Formula, Symmetry, Functional, Result, measured
Cd4SSe3, P-4m2, PET-OMAD-S (machine-learned potential), lowest optical phonon frequency at Γ (imaginary shown as negative) 36.64 1/cm; mean coefficient of linear thermal expansion at T = 300 K 3.524 ×10⁻⁶ K⁻¹; Grüneisen coefficient at a temperature of 300 K 0.387; heat capacity at constant pressure (300 K) 191.20 J/(mol K); entropy S at T = 298.15 K 333.36 J/(mol K), -
LuInN2, I4_1/amd, DFT-PBEsol, lowest optical phonon frequency at Γ (imaginary shown as negative) 117.6 1/cm; mean coefficient of linear thermal expansion at T = 300 K 9.248 ×10⁻⁶ K⁻¹; linear thermal expansion coefficient perpendicular to the c axis at 300 K 9.732 ×10⁻⁶ K⁻¹; linear thermal expansion coefficient parallel to the c axis at 300 K 8.281 ×10⁻⁶ K⁻¹; Grüneisen coefficient at a temperature of 300 K 1.862; heat capacity at constant pressure (300 K) 85.00 J/(mol K), -
HfSn2GeO8, C2/m, DFT-r2SCAN, lowest optical phonon frequency at Γ (imaginary shown as negative) 95.29 1/cm; mean coefficient of linear thermal expansion at T = 300 K 3.425 ×10⁻⁶ K⁻¹; Grüneisen coefficient at a temperature of 300 K 0.840; heat capacity at constant pressure (300 K) 220.6 J/(mol K); entropy S at T = 298.15 K 205.9 J/(mol K), -
Lu2SSe2, Immm, DFT-r2SCAN, lowest optical phonon frequency at Γ (imaginary shown as negative) 78.58 1/cm; mean coefficient of linear thermal expansion at T = 300 K 9.749 ×10⁻⁶ K⁻¹; Grüneisen coefficient at a temperature of 300 K 0.950; heat capacity at constant pressure (300 K) 120.00 J/(mol K); entropy S at T = 298.15 K 189.30 J/(mol K), -
MgAl2GeN4, I-42m, DFT-PBEsol, lowest optical phonon frequency at Γ (imaginary shown as negative) 280.2 1/cm; ε∞ (isotropic average) 4.864; mean coefficient of linear thermal expansion at T = 300 K 3.461 ×10⁻⁶ K⁻¹; Grüneisen coefficient at a temperature of 300 K 0.772; heat capacity at constant pressure (300 K) 130.48 J/(mol K); entropy S at T = 298.15 K 99.12 J/(mol K), -
Te, R-3, DFT-PBEsol, lowest optical phonon frequency at Γ (imaginary shown as negative) 65.43 1/cm; mean coefficient of linear thermal expansion at T = 300 K 12.90 ×10⁻⁶ K⁻¹; Grüneisen coefficient at a temperature of 300 K 0.660; heat capacity at constant pressure (300 K) 24.72 J/(mol K); entropy S at T = 298.15 K 49.27 J/(mol K), "Te (II): standard entropy = 11.88 cal/(mol K) (298 K); Te (P3121): Grüneisen parameter = 1.28 (thermodynamic), heat capacity = 26.2 J/(mol K); Te (hexagonal, P3121): linear thermal expansion coefficient = 16.8 10⁻⁶/K (293 K)"
Ti2MoGa, P4/mmm, DFT-r2SCAN, lowest optical phonon frequency at Γ (imaginary shown as negative) 167.2 1/cm; mean coefficient of linear thermal expansion at T = 300 K 7.890 ×10⁻⁶ K⁻¹; Grüneisen coefficient at a temperature of 300 K 1.445; heat capacity at constant pressure (300 K) 94.68 J/(mol K); entropy S at T = 298.15 K 114.60 J/(mol K), -
Sr2AuBi, Fm-3m, PET-OMAD-S (machine-learned potential), lowest optical phonon frequency at Γ (imaginary shown as negative) 37.14 1/cm; mean coefficient of linear thermal expansion at T = 300 K 24.51 ×10⁻⁶ K⁻¹; Grüneisen coefficient at a temperature of 300 K 2.114; heat capacity at constant pressure (300 K) 103.08 J/(mol K); entropy S at T = 298.15 K 216.40 J/(mol K), -
ScInN2, P-3m1, DFT-PBEsol, lowest optical phonon frequency at Γ (imaginary shown as negative) 76.94 1/cm; mean coefficient of linear thermal expansion at T = 300 K 9.639 ×10⁻⁶ K⁻¹; Grüneisen coefficient at a temperature of 300 K 2.007; heat capacity at constant pressure (300 K) 82.24 J/(mol K); entropy S at T = 298.15 K 83.36 J/(mol K), -
Ag2GaAlS4, I-4, DFT-PBEsol, lowest optical phonon frequency at Γ (imaginary shown as negative) 34.55 1/cm; ε∞ (isotropic average) 6.721; mean coefficient of linear thermal expansion at T = 300 K 4.897 ×10⁻⁶ K⁻¹; Grüneisen coefficient at a temperature of 300 K 0.606; heat capacity at constant pressure (300 K) 179.12 J/(mol K); entropy S at T = 298.15 K 258.72 J/(mol K), -
TiSi4C5, I-4m2, DFT-PBEsol, lowest optical phonon frequency at Γ (imaginary shown as negative) 150.1 1/cm; mean coefficient of linear thermal expansion at T = 300 K 1.746 ×10⁻⁶ K⁻¹; Grüneisen coefficient at a temperature of 300 K 0.481; heat capacity at constant pressure (300 K) 147.9 J/(mol K); entropy S at T = 298.15 K 111.3 J/(mol K), -
TaW2Nb, F-43m, PET-OMAD-S (machine-learned potential), lowest optical phonon frequency at Γ (imaginary shown as negative) 145.5 1/cm; mean coefficient of linear thermal expansion at T = 300 K 5.859 ×10⁻⁶ K⁻¹; Grüneisen coefficient at a temperature of 300 K 1.659; heat capacity at constant pressure (300 K) 95.96 J/(mol K); entropy S at T = 298.15 K 138.60 J/(mol K), -
GaAlSb2, R3m, DFT-PBEsol, lowest optical phonon frequency at Γ (imaginary shown as negative) 44.66 1/cm; heat capacity at constant pressure (300 K) 93.48 J/(mol K), -
GeSi7, Pmm2, DFT-PBEsol, lowest optical phonon frequency at Γ (imaginary shown as negative) 106.5 1/cm; mean coefficient of linear thermal expansion at T = 300 K 2.731 ×10⁻⁶ K⁻¹; Grüneisen coefficient at a temperature of 300 K 0.447; heat capacity at constant pressure (300 K) 163.12 J/(mol K); entropy S at T = 298.15 K 168.88 J/(mol K), -
CuPt-ordered In2AsSb, R3m, PET-OMAD-S (machine-learned potential), lowest optical phonon frequency at Γ (imaginary shown as negative) 39.38 1/cm; mean coefficient of linear thermal expansion at T = 300 K 4.414 ×10⁻⁶ K⁻¹; linear thermal expansion coefficient perpendicular to the c axis at 300 K 3.913 ×10⁻⁶ K⁻¹; linear thermal expansion coefficient parallel to the c axis at 300 K 5.415 ×10⁻⁶ K⁻¹; Grüneisen coefficient at a temperature of 300 K 0.470; heat capacity at constant pressure (300 K) 96.24 J/(mol K), -
cinnabar-type HgSe, -, PET-OMAD-S (machine-learned potential), lowest optical phonon frequency at Γ (imaginary shown as negative) 26.88 1/cm; mean coefficient of linear thermal expansion at T = 300 K 30.94 ×10⁻⁶ K⁻¹; linear thermal expansion coefficient perpendicular to the c axis at 300 K 55.79 ×10⁻⁶ K⁻¹; linear thermal expansion coefficient parallel to the c axis at 300 K -18.76 ×10⁻⁶ K⁻¹; Grüneisen coefficient at a temperature of 300 K 1.660; heat capacity at constant pressure (300 K) 50.80 J/(mol K), "HgSe (F-43m): linear thermal expansion coefficient = 5.5 10⁻⁶/K (300 K), Grüneisen parameter = 0.17 (high-temperature value, thermal expansion), heat capacity = 49.8 J/(mol K) (300 K); HgSe (sphalerite, F-43m): linear thermal expansion coefficient = 5.46 10⁻⁶/K (300 K)"